crystal, space group, system, functional, theoretical direct band gap [eV], experiment
rhombohedral ZnO, R3m, -, BEEF-vdW, 0.861, "ZnO (wurtzite, P63mc): band gap = 3.2 eV"
rhombohedral MgCdZn5O7, R3m, -, PBEsol, 0.440, -
CaTi2O4-type MgAl2O4, -, -, evGW0@r²SCAN, 8.647, -
tetragonal Mg2CdHgTe4, I-4, -, PBEsol, 1.106, -
trigonal BaMg2N2, P-3m1, -, MS-B86bl, 1.598, -
monoclinic SbB3O6, C2, -, HSE06, 5.816, -
tetragonal NaMg2AlS4, I-42m, -, HSE06, 4.531, -
Ba2SrO3, Immm, -, mBEEF, 2.888, -
monoclinic KAlTi2O6, C2/c, -, HSE06, 5.107, -
triclinic GeC2N2S2, P-1, on the lattice of SnC2N2S2, DD-r²SCANH+SOC, 3.684, -
monoclinic SbS2, C2/m, "+1% biaxial strain in the (001) plane, other dimensions held", DD-r²SCANH, 1.409, -
triclinic C17H10N5O8S4, P-1, -, HSE06+D3(BJ), 1.064, -